CaGe (Pnma, no. 62), spin-orbit: if heavy | r2SCAN | logarithmic mean energy of the phonons that couple in r2SCAN, with any correction for spin-orbit coupling: 15.8 meV | product of λ and the phonons' mean square energy in r2SCAN, with any correction for spin-orbit coupling: 96 meV²
Fe<sub>4</sub>ZnGa<sub>11</sub> (P2/m, no. 10) | r2SCAN | mean Bader basin volume (Fe): 13.1 Å³ | mean Bader basin volume (Zn): 15.1 Å³ | mean Bader basin volume (Ga): 16.6 Å³
Rh<sub>8</sub>Sn (I4/mmm, no. 139) | r2SCAN | reflectance (450 nm): 71 % | reflectance (550 nm): 72 % | reflectance (633 nm): 74 % | reflectance (650 nm): 75 %
Al<sub>2</sub>Si<sub>4</sub>O<sub>10</sub>(O<sub>2</sub>) (P-1, no. 2) | r²SCAN+rVV10 | elastic constant (C11): 210 GPa | elastic constant (C12): 68.1 GPa | elastic constant (C13): 1.7 GPa | elastic constant (C22): 208 GPa | elastic constant (C23): 4.3 GPa | elastic constant (C33): 61.4 GPa